Calculated properties

r2SCAN+rVV10 with HSE06 band edges predicts that Se vacancy in Ga2SnSe4 (space group Cccm) (site 8l at 0.23 0.92 0, in the growth that favours it most) (remark: further charges may be stable; The perfect crystal gains by a distortion that a defect or a carrier set off in another calculation, so it is probably unstable at 0 K, and these numbers are for the undistorted form) has a defect formation energy at mid-gap of 1.43 eV.

DFT-r2SCAN gives BaRuIrO$_{6}$ (barium ruthenium iridium oxide) (space group P312) a mean Ba on-site force constant of 70 N/m, a mean Ru on-site force constant of 557 N/m, a mean Ir on-site force constant of 671 N/m and a mean O on-site force constant of 205 N/m.

r2SCAN+rVV10 predicts that Cmcm ScGe$_{2}$(010)/Pnma Ba$_{3}$GeO(010) has a minimum interfacial distance of 1.83 angstrom and an interface dipole (ID) of 3.10 eV.

r2SCAN+rVV10 predicts that NaCu$_{2}$Se$_{2}$ (sodium copper selenide) (space group Amm2) has an E$_{f}$ of -0.5 eV atom⁻¹.

DFT-r2SCAN predicts that RbSc(AsO4)F (space group Pna21) has a calculated direct gap E$_{g}$^dir of 5.13 eV.

DFT-r2SCAN predicts that a (110) thin film of ordered W$_{0.5}$Mo$_{0.5}$Pt$_{2}$ (approximately 8 Å thick, with V on the outermost Mo sites) has a work function of 5.0 eV.

r2SCAN+rVV10 predicts that Ca$_{2}$PbSnTe$_{4}$ (calcium lead tin telluride) (space group P4/mmm) has an E_above_hull of 9 meV atom⁻¹, an atomization energy per atom of 3.77 eV atom⁻¹, a density of 5.83 g/cm³ and an energy of formation including the spin-orbit interaction of -1.116 eV atom⁻¹.

DFT-r2SCAN predicts that Nb$_{4}$P$_{5}$Si$_{3}$ (space group P$\bar{4}$2m) has an E$_{f}$ of -0.7 eV atom⁻¹.

DFT-r2SCAN predicts that AgHfO$_{7}$Si$_{2}$ (space group C2) has a mean Ag on-site force constant of 130 N/m, a mean Hf on-site force constant of 375 N/m, a mean Si on-site force constant of 699 N/m and a mean O on-site force constant of 308 N/m.

r2SCAN with HSE06 band edges predicts that a F atom occupying an O lattice site (FO) in La$_{6}$MoO$_{12}$ (lanthanum molybdenum oxide) (space group R$\bar{3}$) (Wyckoff site 18f, x = 0.04, y = 0.18, z = 0.89) (remark: further charges may be stable) has a zero-phonon energy for hole capture at a centre of charge 0 of 2.66 eV, an E$_{rel}$ (h⁺ capture at q = 0) of 0.96 eV, a mean phonon energy E$_{ph}$ for capture of a hole by the 0 charge state of 66 meV, a lower limit on the Huang–Rhys factor for hole capture by a center of charge 0 of 14.7, a classical activation barrier to radiationless hole capture at a centre of charge 0 of 0.75 eV and a luminescence band maximum for radiative capture of a hole by the defect with charge 0 of 1.70 eV.

DFT-r2SCAN predicts that Rh$_{2}$HfSi (rhodium hafnium silicide) (space group Cmcm) has an ε″ (interband, 0.5 eV) of 26, an ε″ (interband, 0.75 eV) of 25, an ε″ (interband, 1 eV) of 24, an ε″ (interband, 1.25 eV) of 22, an ε″ (interband, 1.5 eV) of 23 and an ε″ (interband, 2 eV) of 22.

DFT-HSE06 gives Rb$_{3}$Sr$_{2}$PtO$_{6}$ (rubidium strontium platinum oxide) (space group C2/m) a largest absolute integrated magnetization in any Pt atomic sphere of 0.41 μ_B and a largest absolute integrated magnetization in any O atomic sphere of 0.11 μ_B.

r2SCAN+rVV10 with HSE06 band edges gives a vacancy on the Cd sublattice (VCd) in ordered Hg$_{0.25}$Cd$_{0.75}$Te (space group I$\bar{4}$2m) (2b (0 0 0.5), allowed μ$_{i}$ giving the lowest defect E$_{form}$) (remark: further charges may be stable) a ΔE$_{f}$(q = +2) with the Fermi energy at the VBM of 1.31 eV, a ΔE$_{f}$(q = 0) with the Fermi energy at the VBM of 1.46 eV and a ΔE$_{f}$(q = -2) with the Fermi energy at the VBM of 2.22 eV.

HSE06+D3 gives Ba$_{2}$Mg$_{3}$CdAs$_{4}$ (barium magnesium cadmium arsenide) (space group C222) a volume of 24 Å³/atom.

r2SCAN+rVV10 predicts that C28H20Cl6N4 (space group P-1) has an average Bader charge of C of 0.17 e, an average Bader charge of H of 0.08 e, an average Bader charge of N of -1.29 e and an average Bader charge of Cl of -0.20 e.

DFT-r2SCAN predicts that Nd$_{2}$CuO$_{4}$ (neodymium copper oxide) (space group Cmce) has a bulk/shear modulus ratio of 2.28, a longitudinal speed of sound of 5.53 km/s, a transverse elastic wave velocity v$_{t}$ of 2.91 km/s, a mean sound speed of 3.25 km/s, a Debye temperature (Θ$_{D}$) of 411 K and a minimum phonon thermal conductivity of 1.1 W m⁻¹ K⁻¹.